Computed values

Task: estimate the r²SCAN+rVV10 with HSE06 band edges result for a magnesium vacancy (VMg) in Mg$_{2}$TeSe (P3m1, trigonal) (1a (0, 0, 0)).
Answer: zero phonon line (electron capture at charge -1) 1.26 eV, relaxation energy (electron capture at charge -1) 0.44 eV, mean phonon energy (electron capture at charge -1) 27 meV, lower bound on the Huang Rhys factor (electron capture at charge -1) 16.1, classical barrier to nonradiative capture (electron capture at charge -1) 0.39 eV and emission peak if radiative (electron capture at charge -1) 0.82 eV

Q: What does MACE-MPA-0 (machine-learned potential) give for Ca$_{4}$YScTe$_{6}$ (C2/m, monoclinic)?
A: The volume is 30.5 Å³/atom.

Task: estimate the r2SCAN result for LiBiW$_{2}$O$_{8}$ (I-4, tetragonal).
Answer: mean electron mass 1.29 m_e

Task: estimate the r2SCAN result for Ta$_{2}$Nb$_{8}$Rh (C2/m, monoclinic).
Answer: absorption of a small sphere in water (400 to 700 nm) 13 μm²/μm³ and absorption of a small sphere in water (700 to 1350 nm) 3.1 μm²/μm³

Q: What does r²SCAN + spin-orbit coupling give for CsLiAg$_{2}$Br$_{4}$ (I222, orthorhombic)?
A: The valence spin splitting is 0.00 meV and the conduction spin splitting is 0.00 meV.

Task: estimate the r²SCAN+rVV10 result for ScAs3S6 (P21/m).
Answer: mean electron mass 0.47 m_e

Task: estimate the r2SCAN result for Zr$_{5}$CN$_{4}$ (R-3m, rhombohedral).
Answer: electron phonon coupling lambda 0.72, three lowest branches share of lambda 19 %, superconducting temperature 9.5 K, superconducting temperature anisotropic 10 K, superconducting temperature by McMillan's formula 10 K and superconducting temperature by Allen and Dynes formula 11 K

Q: What does r²SCAN+rVV10 give for NiN2Se2 (C2/m)?
A: The electron mass within layers is 0.54 m_e, the electron density of states mass is 3.9 m_e, the effective density of conduction states at 300 K is 1.9e+20 per cm³, the distance to the next conduction band is 0.49 eV, the hole mass is 0.79 m_e and the hole mass within layers is 0.53 m_e.

Q: What does r²SCAN+rVV10 give for Pb2HgSnBr8 (P2/m)?
A: The band centre from the valence band top (filled shells, Sn 5s) is -5.04 eV, the electrons per atom (filled shells, Sn 5p) is 1.4, the electrons per atom (filled shells, Br 4p) is 5.4 and the band centre from the valence band top (filled shells, Br 4p) is -2.27 eV.

Task: estimate the r2SCAN result for Sc$_{6}$BiSb$_{2}$As$_{3}$ (C2/m, monoclinic).
Answer: elastic constant (C11) 169 GPa, elastic constant (C12) 35.2 GPa, elastic constant (C13) 35.2 GPa, elastic constant (C22) 136 GPa, elastic constant (C23) 65.8 GPa and elastic constant (C33) 138 GPa

Task: estimate the r2SCAN result for CaPt3Ge (P4mm).
Answer: energy of formation -0.84 eV/atom

Task: estimate the HSE06+D3 result for BiSbTe$_{3}$ (C2/m, monoclinic).
Answer: mean distance from the Te site to its first shell of neighbours 3.085 Å

Task: estimate the r2SCAN result for Ca$_{4}$BiTe$_{2}$Br (Cccm, orthorhombic).
Answer: hole mass (harmonic mean over directions) 0.326 m_e and energy relative to the I4/mmm order 17.92 meV/atom

Task: estimate the HSE06 result for RbLi₂Be₂H₇ (Pnma, No. 62).
Answer: calculated least direct gap 5.78 eV and calculated band gap with spin-orbit coupling 5.37 eV

Task: estimate the r²SCAN+rVV10 result for the Hf$_{2}$SnSb$_{3}$(110) surface (P-4m2, tetragonal).
Answer: work function 4.54 eV

Task: estimate the PBE0 result for C on Si's site next to interstitial Cu in alpha-quartz SiO2 (P3221) (remark: C_Si–Cu_i can rearrange into a lower defect).
Answer: transition level above valence band (+2/+1) 2.25 eV and transition level above valence band (+1/0) 5.32 eV

Task: estimate the r²SCAN+rVV10 result for BiNiIn2S6 (P21/m).
Answer: largest spin moment within a sphere 0.55 μB

Task: estimate the r²SCAN+rVV10 result for C$_{15}$H$_{6}$F$_{4}$INO (P2$_{1}$, monoclinic).
Answer: electrons per atom (filled shells, N 2p) 3.3, band centre from the valence band top (filled shells, N 2p) -4.30 eV, electrons per atom (filled shells, I 5p) 4.9, band centre from the valence band top (filled shells, I 5p) -1.70 eV, electrons per atom (filled shells, F 2p) 5.1 and band centre from the valence band top (filled shells, F 2p) -6.70 eV

Q: What does WC give for CaIr$_{2}$SiGe (I4mm, tetragonal) (+2% biaxial strain parallel to (100))?
A: The density of states within about 0.2 eV of the Fermi level is 0.290 states/eV per atom, the energy relative to the unstrained cell is 10.04 meV/atom and the mean in-plane stress, positive in tension is 4.642 GPa.

Task: estimate the HSE06 result for carbon incorporated on the aluminum sublattice (CAl) in α-aluminum(III) oxide (R-3c, rhombohedral).
Answer: zero phonon line (hole capture at charge 0) 4.68 eV, relaxation energy (hole capture at charge 0) 2.16 eV, mean phonon energy (hole capture at charge 0) 93 meV, lower bound on the Huang Rhys factor (hole capture at charge 0) 23.2, classical barrier to nonradiative capture (hole capture at charge 0) 0.73 eV and emission peak if radiative (hole capture at charge 0) 2.52 eV

Q: What does r2SCAN give for Ag$_{6}$GaAl$_{5}$ (C2/m, monoclinic)?
A: The interband ε2 (0.5 eV) is 99, the interband ε2 (0.75 eV) is 55, the interband ε2 (1 eV) is 35, the interband ε2 (1.25 eV) is 24, the interband ε2 (1.5 eV) is 18 and the interband ε2 (2 eV) is 18.

Q: What does HSE06 give for Li$_{8}$ThO$_{6}$ (R-3, rhombohedral)?
A: The calculated least direct gap is 6.34 eV.

Q: What does r2SCAN give for SrScGa$_{4}$ (P6/mmm, hexagonal)?
A: The volume is 21.9 Å³/atom.

Q: What does r2SCAN give for LaYO$_{2}$(O$_{2}$) (Cm, monoclinic)?
A: The largest Pockels coefficient is 2.31 pm/V, the largest n3r is 20.7 pm/V and the largest n3r over the permittivity along the field is 1.51 pm/V.

Task: estimate the r²SCAN+U result for manganotantalite (manganese(II) tantalate) (absolute temperature 600 K).
Answer: frequency below which heat is carried (50%) 57 cm-1 and frequency below which heat is carried (90%) 234 cm-1

Task: estimate the r²SCAN+U result for CoMoO₃(SeO₃)·H₂O (P1̄).
Answer: rms displacement at 298 K (O, a) 0.108 Å, rms displacement at 298 K (O, b) 0.118 Å and rms displacement at 298 K (O, c) 0.118 Å

Q: What does r²SCAN+rVV10 with HSE06 band edges give for F on Te's site in Mg3CdTe4 (P-43m) (in the growth that favours it most)?
A: The formation energy with Fermi level at valence band top (charge +1) is 0.45 eV, the formation energy with Fermi level at valence band top (charge 0) is 2.52 eV and the formation energy with Fermi level at valence band top (charge -1) is 4.07 eV.

Task: estimate the r²SCAN+rVV10 with HSE06 band edges result for the hexagonal CdS(10-10)/rhombohedral RbPrSe$_{2}$(10-14) heterojunction (remark: 4f levels left out).
Answer: valence offset (film less substrate) -0.611 eV and conduction offset (film less substrate) -0.934 eV

Q: What does r²SCAN+rVV10 and r²SCAN give for Ag2ZnSiTe4 (I-4) (remark: signs depend on the cell's orientation)?
A: The piezoelectric strain coefficient (d14) is 6.6 pC/N, the piezoelectric strain coefficient (d15) is 0.0 pC/N, the piezoelectric strain coefficient (d31) is -1.3 pC/N and the piezoelectric strain coefficient (d36) is -1.1 pC/N.

Q: What does AM05 give for Ca$_{2}$ZnIn$_{3}$ (Cm, monoclinic)?
A: The calculated band gap is 0.00 eV.

Task: estimate the r2SCAN result for La2MgGeO6 (R-3).
Answer: calculated band gap 4.88 eV

Task: estimate the r²SCAN+rVV10 result for defect chalcopyrite magnesium gallium selenide.
Answer: energy above hull 0.0 meV/atom, cohesive energy 3.59 eV/atom and density 4.53 g/cm³